formula  symmetry  theory  result
AlCuTe2  #166  DFT (r2SCAN)  unit cell volume (hexagonal axes) 343.2 Å³; number of atoms in the cell 12
Ge4SnTe5  #160  r2SCAN+rVV10  cell volume V (hexagonal axes) 841.8 Å³; number of formula units Z 3; volume per atom 28.06 Å³
C2Ge2Si3  #160  DFT (r2SCAN)  unit cell volume (hexagonal axes) 628.8 Å³; number of atoms in the cell 42
Ni2P2Zr  #139  DFT-LDA  unit-cell volume (10 atoms) 125.0 Å³
HC2N3  #36  DFT (PBEsol)  unit-cell volume (24 atoms) 137.3 Å³
Ag2AuCuIn12  #25  DFT (PBEsol)  volume of the conventional unit cell 381.1 Å³; number of atoms in the cell 16; volume per atom 23.82 Å³
AlIn2P3  #119  DFT (PBEsol)  unit cell volume (12 atoms) 282.6 Å³
ordered Mg0.5Zn0.5CuO2  #156  DFT (PBEsol)  volume of the unit cell 91.74 Å³; number of atoms in the cell 8
KSrNb2O6  P4/mmm  DFT (r2SCAN)  conventional cell volume 129.5 Å³; number of formula units Z 1; volume per atom 12.95 Å³
rocksalt SY  -  PW91  unit cell volume (Z = 4) 169.3 Å³
CdTe  -  Stillinger-Weber (force field)  volume of the conventional unit cell 271.8 Å³; number of atoms in the cell 8
SrNiZnAl2  I4mm  HISS  unit cell volume 194.5 Å³; number of atoms in the cell 10